Simulation summary

Calculations on the Zr_Zn defect in zinc zirconium niobium oxide (ZnZrNb2O8) (space group P2, monoclinic) with r²SCAN with HSE06 band edges (remark: further charges may be stable) yield a zero-phonon energy for hole capture at a centre of charge +1 of 4.02 eV, a Franck–Condon shift for hole capture at charge +1 of 0.83 eV, an average phonon energy for hole capture in charge state +1 of 82 meV, a lower limit on the Huang–Rhys factor for hole capture by a center of charge +1 of 10.0, a classical hole capture barrier (q = +1) of 3.09 eV and a luminescence peak if a centre of charge +1 captures a hole radiatively of 3.19 eV.
With HSE03, we obtain for intermetallic Ti3ZnIn2 (space group P4/mmm, tetragonal) a V/N of 17.8 Å³ per atom.
With r²SCAN+rVV10, we obtain for C18H38Cl4CrO4Zn2 (space group P-1, triclinic) a n(C 2p) per atom summed over filled states of 2.9, an occupied C 2p band center relative to the valence band maximum of -6.57 eV, a n(O 2p) per atom summed over filled states of 4.3, an occupied O 2p band center relative to the valence band maximum of -6.46 eV, a n(Cl 3p) per atom summed over filled states of 5.6 and an occupied Cl 3p band center relative to the valence band maximum of -4.13 eV.
Calculations on a slab model of the (110) surface of intermetallic RhCo (roughly 9 Å in thickness, a {100} face of the cubic parent, outermost cobalt substituted with aluminum) with HSE (remark: doubtful) yield a workfunction of 5.00 eV.
Calculations on intermetallic Ni4Pt4Cu (space group I4/mmm, tetragonal) with r²SCAN yield an electric field gradient V_zz at Ni of -3.34 ×10²¹ V/m², a modulus of the nickel nuclear quadrupole coupling e²Qq/h of 13.1 MHz, a highest NQR transition frequency for Ni of 6.55 MHz, an electric field gradient V_zz at Cu of -1.59 ×10²¹ V/m² and an EFG asymmetry (Cu) of 0.00.
With MACE-MPA-0 (machine-learned potential), we obtain for Sc2Co2MnCuGe4 (space group C222, orthorhombic) a VRH shear modulus G of 48.83 GPa, an isotropic Young's modulus in the Voigt–Reuss–Hill (VRH) scheme of 128.1 GPa, a Poisson's ratio (Hill) of 0.312, a longitudinal wave velocity of the polycrystalline aggregate of 5.173 km/s, a polycrystalline shear wave velocity of 2.705 km/s and a θ_D from elastic constants of 362.6 K.
With HSEsol, we obtain for Rh2SiAsPTe (space group P21) a theoretical min. direct gap of 1.04 eV, a theoretical electronic band gap E_g with SOC included of 0.92 eV, a crystal density of 7.57 g/cm^3 and an energy above the lowest-energy combination of other phases of 68 meV/atom.
Calculations on Y4Ni2SiGe3 (space group Cm, monoclinic) with PET-OMat-S (machine-learned potential) yield a heat of formation of -0.84 eV atom⁻¹.